Computed values

Compound & Symmetry & Theory & Result \\
\hline
tetragonal Ta$_5$NbMo$_4$ & P4/mmm & r2SCAN & Nb-site V$_{zz}$ -0.76 ×10²¹ V/m²; asymmetry parameter of the electric field gradient at Nb 0.00; Nb NQCC (absolute value) 5.86 MHz; frequency of the uppermost Nb NQR line 0.977 MHz \\
monoclinic NaPH$_2$Se$_2$ & C2/m & r2SCAN+rVV10 & H-site V$_{zz}$ 1.59 ×10²¹ V/m²; asymmetry parameter of the electric field gradient at H 0.02; H NQCC (absolute value) 0.110 MHz; frequency of the uppermost H NQR line 0.083 MHz \\
orthorhombic BiSbO$_3$ & Pnnm & r2SCAN+rVV10 & Bi-site V$_{zz}$ -56.0 ×10²¹ V/m²; asymmetry parameter of the electric field gradient at Bi 0.26; Bi NQCC (absolute value) 571 MHz; frequency of the uppermost Bi NQR line 94.7 MHz; Sb-site V$_{zz}$ -42.8 ×10²¹ V/m²; asymmetry parameter of the electric field gradient at Sb 0.40 \\
monoclinic PdPt$_3$Cu$_6$ & P2$_1$/m & r2SCAN & Pd-site V$_{zz}$ 1.29 ×10²¹ V/m²; asymmetry parameter of the electric field gradient at Pd 0.13; Pd NQCC (absolute value) 20.6 MHz; frequency of the uppermost Pd NQR line 6.17 MHz \\
tetragonal Sr$_3$Sn$_4$Bi & I4/mcm & r2SCAN & Sn-site V$_{zz}$ 5.69 ×10²¹ V/m²; asymmetry parameter of the electric field gradient at Sn 0.08; Bi-site V$_{zz}$ 7.78 ×10²¹ V/m²; asymmetry parameter of the electric field gradient at Bi 0.00; Bi NQCC (absolute value) 79.4 MHz; frequency of the uppermost Bi NQR line 13.2 MHz \\
Ag2CdSnTe3S & Cm & r2SCAN+rVV10 & Ag-site V$_{zz}$ -4.46 ×10²¹ V/m²; asymmetry parameter of the electric field gradient at Ag 0.40; Cd-site V$_{zz}$ 2.56 ×10²¹ V/m²; asymmetry parameter of the electric field gradient at Cd 0.56; Sn-site V$_{zz}$ -1.79 ×10²¹ V/m²; asymmetry parameter of the electric field gradient at Sn 0.91 \\
cubic ScCoGa$_3$ & Pm$\bar{3}$m & r2SCAN & Sc-site V$_{zz}$ 3.46 ×10²¹ V/m²; asymmetry parameter of the electric field gradient at Sc 0.00; Sc NQCC (absolute value) 18.4 MHz; frequency of the uppermost Sc NQR line 3.95 MHz; Co-site V$_{zz}$ 3.25 ×10²¹ V/m²; asymmetry parameter of the electric field gradient at Co 0.00 \\
orthorhombic LiCdNp$_2$O$_8$ & Cmm2 & r2SCAN+U & Li-site V$_{zz}$ -0.077 ×10²¹ V/m²; asymmetry parameter of the electric field gradient at Li 0.20; Li NQCC (absolute value) 0.075 MHz; frequency of the uppermost Li NQR line 0.038 MHz; Cd-site V$_{zz}$ -8.83 ×10²¹ V/m²; asymmetry parameter of the electric field gradient at Cd 0.51 \\
trigonal Cs$_3$Bi$_2$I$_3$Cl$_6$ & P$\bar{3}$m1 & r2SCAN+rVV10 & Bi-site V$_{zz}$ -6.63 ×10²¹ V/m²; asymmetry parameter of the electric field gradient at Bi 0.00; Bi NQCC (absolute value) 67.6 MHz; frequency of the uppermost Bi NQR line 11.3 MHz; I-site V$_{zz}$ 36.2 ×10²¹ V/m²; asymmetry parameter of the electric field gradient at I 0.11 \\
Th2ScNi2 & P4/mbm & r2SCAN & Th-site V$_{zz}$ -12.1 ×10²¹ V/m²; asymmetry parameter of the electric field gradient at Th 0.04; Th NQCC (absolute value) 909 MHz; frequency of the uppermost Th NQR line 273 MHz; Sc-site V$_{zz}$ 0.38 ×10²¹ V/m²; asymmetry parameter of the electric field gradient at Sc 0.00 \\
trigonal CsHgScCl$_6$ & P312 & r2SCAN+rVV10 & Cs-site V$_{zz}$ -5.69 ×10²¹ V/m²; asymmetry parameter of the electric field gradient at Cs 0.00; Cs NQCC (absolute value) 0.472 MHz; frequency of the uppermost Cs NQR line 0.101 MHz; Sc-site V$_{zz}$ -0.42 ×10²¹ V/m²; asymmetry parameter of the electric field gradient at Sc 0.00 \\
monoclinic Tl$_2$HgPdCl$_6$ & C2/m & r2SCAN+rVV10 & Tl-site V$_{zz}$ -2.33 ×10²¹ V/m²; asymmetry parameter of the electric field gradient at Tl 0.54 \\